First-principles data

Q: What does r2SCAN+D4 give for trigonal Cl₂NP (P3₁21)?
A: The unit cell volume is 277.8 Å³ and the number of atoms in the cell is 12.

Q: What does PET-OMat-S (machine-learned potential) give for tetragonal CaRhSb₂ (P4/nmm)?
A: The unit cell volume is 192.8 Å³, the number of atoms in the cell is 8 and the volume per atom is 24.10 Å³.

Q: What does r2SCANh give for monoclinic MoO₄₈Sc₁₁W₁₂ (P2/m)?
A: The unit cell volume (72 atoms) is 833.8 Å³ and the volume per atom is 11.58 Å³.

Task: estimate the RPBE result for spinel Co₃S₄.
Answer: unit cell volume (Z = 8) 836.6 Å³

Q: What does DFT (PBEsol) give for orthorhombic AlMo₂Ni (Cmmm)?
A: The unit cell volume is 110.6 Å³ and the number of formula units Z is 2.

Task: estimate the r2SCAN meta-GGA result for hexagonal AlB₈V₃ (P-6m2).
Answer: unit cell volume (Z = 1) 101.0 Å³

Q: What does MACE-MPA-0 (machine-learned potential) give for monoclinic LuO₄Y (Cm)?
A: The unit cell volume (Z = 2) is 152.9 Å³.

Task: estimate the LDA+U result for tetragonal LiO₂V (P4/mmm) (remark: not the ground state; doubtful).
Answer: unit cell volume (Z = 1) 33.59 Å³ and volume per atom 8.396 Å³

Q: What does MACE-MPA-0 (machine-learned potential) give for orthorhombic MnN₄PZn₂ (Amm2)?
A: The unit cell volume is 178.0 Å³, the number of atoms in the cell is 16 and the volume per atom is 11.12 Å³.

Q: What does HSE06+D3 give for cubic Kr (Im-3m)?
A: The unit cell volume (2 atoms) is 115.1 Å³.

Task: estimate the DFT (PBEsol) result for tetragonal BaFGaSb (P4/nmm).
Answer: unit cell volume (Z = 2) 191.3 Å³ and volume per atom 23.92 Å³

Q: What does rev-vdW-DF2 give for rhombohedral In₃Te₄ (R-3m)?
A: The unit cell volume (hexagonal axes, 21 atoms) is 652.1 Å³ and the volume per atom is 31.05 Å³.

Task: estimate the r2SCAN meta-GGA result for orthorhombic Lu₃Si₄ (Immm).
Answer: unit cell volume (Z = 2) 264.5 Å³

Q: What does r2SCAN meta-GGA give for orthorhombic Cu₂SSe₂Si (Cmc2₁)?
A: The unit cell volume (24 atoms) is 467.5 Å³.

Task: estimate the DFT-LDA result for hexagonal COSc₂ (P-6m2).
Answer: unit cell volume (4 atoms) 53.22 Å³

Task: estimate the DFT (PBE) result for orthorhombic NbSi₆Ta₂ (C222).
Answer: unit cell volume 264.9 Å³ and number of atoms in the cell 18

Q: What does PET-OMat-S (machine-learned potential) give for tetragonal AuBiNiSbSr (P4/nmm)?
A: The unit cell volume (10 atoms) is 242.9 Å³.

Q: What does DFT-LDA give for hexagonal HgS₂Sn (P-6m2)?
A: The unit cell volume is 224.2 Å³ and the number of atoms in the cell is 8.

Task: estimate the DFT-LDA result for In3LaAs2 (P-3m1).
Answer: unit cell volume (6 atoms) 139.8 Å³

Task: estimate the r2SCAN meta-GGA result for Zr2Mo2C3 (C2/m).
Answer: unit cell volume (Z = 2) 184.1 Å³

Task: estimate the MACE-MPA-0 (machine-learned potential) result for hexagonal Ni₃YZn₂ (P6/mmm).
Answer: unit cell volume 88.89 Å³ and number of atoms in the cell 6

Q: What does PET-OMat-S (machine-learned potential) give for orthorhombic HfO₈Si₂W (Imm2)?
A: The unit cell volume (24 atoms) is 247.0 Å³ and the volume per atom is 10.29 Å³.

Q: What does r2SCAN+rVV10 give for TlZr2AsTe2 (P-3m1)?
A: The unit cell volume (6 atoms) is 159.1 Å³ and the volume per atom is 26.52 Å³.

Task: estimate the optB86b-vdW result for B2 CoHf (Pm-3m).
Answer: unit cell volume (Z = 1) 30.44 Å³